Simulation summary

Compound  Space group  Case  Functional  Remark  Result
YSc₄AlN₆  No. 6  neutral N vacancy (next to 6 Sc), 24-atom cell  r2SCAN  -  average outward relaxation of the first-neighbor shell around the defect 0.072 Å; greatest distance moved by any host atom 0.141 Å
Pd₈PtSb₂  No. 12  -  r2SCAN  -  partial DOS of Pd 4d states at EF per eV and Pd atom 0.45; partial DOS of Pt 5d states at EF per eV and Pt atom 1.12; partial DOS of Sb 5s states at EF per eV and Sb atom 0.17; partial DOS of Sb 5p states at EF per eV and Sb atom 0.41
bixbyite Sc₂O₃  No. 206  migration of the La interstitial, charge state +3  r2SCAN  -  3D migration energy barrier Em 2.77 eV
YCu₂O₄  No. 15  -  r2SCAN  -  volume per atom 11 A^3/atom
RbIn₅S₈  No. 12  In self-interstitial  HSE06  -  ε(+1/+3) − Ev 1.69 eV; Ec − ε(+1/+3) 0.64 eV
ScInSnCl₆  No. 149  -  r2SCAN+rVV10  -  conduction-band effective mass 6.10 m_0
Pb₃SnSeTe₃  No. 123  +3% biaxial strain in the (001) plane  LDA  -  calculated E_gap 0.0 eV
Ca3Al2As4  C2/c  As on Al's site  r2SCAN with HSE06 band edges  further charges may be stable  ε(+1/+2) − Ev 0.06 eV; Ec − ε(+1/+2) 1.67 eV; ε(0/+1) − Ev 0.27 eV; Ec − ε(0/+1) 1.46 eV; ε(-2/0) − Ev 1.08 eV; Ec − ε(-2/0) 0.65 eV
(H₃O)₂HfF₆  No. 164  -  r2SCAN+rVV10 shifted to the HSE06 gap  -  RI at 589 nm (polarization ⊥ c) 1.38; refractive index along the c axis at 589 nm 1.36
C₁₃H₁₇BrClNO₂  No. 4  -  r2SCAN+rVV10  -  heat of formation -0.1 eV atom⁻¹
Ba₄Tl₃InSb₄  No. 8  -  PBEsol  without LO-TO splitting  highest Γ-point phonon frequency 128 cm⁻¹
Sr₂CaAu  No. 62  -  r2SCAN  -  calculated E_gap 0.0 eV
a-Si–N (87 at.% Si and 13 at.% N, 2.263 g/cc)  -  -  r2SCAN with HSE06's shift  a learned potential made the glass; this method failed a lab check: refractive index  refractive index at 633 nm 3.996
scheelite-type CaMoO4  I41/a  +2% biaxial strain in the (001) plane, other dimensions held  MACE-MPA-0 (machine-learned potential)  -  strain energy 5.506 meV atom⁻¹; average of the two in-plane principal stresses (tension taken as positive) 2.992 GPa
CaGaB₃O₇  No. 67  n-type carriers  HSE06+SOC  -  Seebeck coefficient at 900 K and a carrier concentration of 1e+18 cm⁻³ -570 μV/K; Seebeck coefficient at 900 K and a carrier concentration of 1e+19 cm⁻³ -373 μV/K; Seebeck coefficient at 900 K and a carrier concentration of 1e+20 cm⁻³ -186 μV/K
SrRu₂Te₅  No. 31  -  r2SCAN  -  ρ_calc 7.20 g/cm^3; energy relative to competing phases 70 meV atom⁻¹; cohesive energy 3.96 eV atom⁻¹
AuCN  No. 183  at 300 K  r2SCAN+rVV10  -  cubic anharmonicity of the forces at classical thermal amplitudes as a percentage of the harmonic term 16; four-phonon share of heat-carrying phonon scattering in per cent 30; coherences' conductivity κC as a percentage of total lattice thermal conductivity 1
ZrV₂Mn₃  No. 123  -  r2SCAN  -  density of electronic states at εF 0.58 per eV per atom
Sr2NiZn4Ga3  P-4m2  -  r2SCAN  -  CIELAB lightness L* 81; CIELAB red-green coordinate a* -3; b* coordinate in CIELAB colour space 2; C*ab 4
VSe₄  No. 15  -  r2SCAN+rVV10  -  second-order elastic constant C46 -3.0 GPa
YNiHgGe₂  No. 119  +0.75% biaxial strain in the (001) plane  HSE06  -  lowest optical phonon frequency at Γ (imaginary shown as negative) 25.80 cm⁻¹
Nb5N6  P63/mcm  N and Nb on each other's sites, charge: 0  r2SCAN  ends as another defect, in which an exchanged atom lies far from the site that it was given  formation energy of a close antisite pair 6.19 eV
Ba₃InB₉O₁₈  No. 176  p-type carriers  r2SCAN+SOC  -  Seebeck coefficient at 900 K and a carrier concentration of 1e+18 cm⁻³ 794 μV/K; Seebeck coefficient at 900 K and a carrier concentration of 1e+19 cm⁻³ 596 μV/K; Seebeck coefficient at 900 K and a carrier concentration of 1e+20 cm⁻³ 398 μV/K; Seebeck coefficient at 900 K and a carrier concentration of 1e+21 cm⁻³ 200 μV/K
Nb₂WTiC₄  No. 156  -  r2SCAN  -  ρ_calc 8.735 g/cm^3; mean nearest-neighbour (NN) spacing 2.211 Å; a-axis length 3.010 Å; unit cell dimension c 11.28 Å; ⟨dNN⟩ (Ti site, 6-fold coordination) 2.225 Å